Calculated properties

tetragonal CePd4Al8 (I4/mmm, #139) by GGA-PBE → calculated density 6.02 g/cm³, signed distance to the hull of all other phases (positive above) 38 meV atom⁻¹, E_coh 4.28 eV per atom, electronic DOS g(EF) 0.81 per eV per atom
chalcopyrite CdSnP2 (I-42d) by r2SCAN+rVV10 → volume 25.2 A^3/atom
trigonal Sn2TeS6 (P-31m, #162) by r2SCAN+rVV10 → formation energy -0.31 eV per atom
cubic Laves phase ZrV2, keeping the ZrMo2 lattice by PET-OMat-S (machine-learned potential) → wavenumber of the lowest-lying optical phonon at the Brillouin zone centre (negative if imaginary) 20.87 cm⁻¹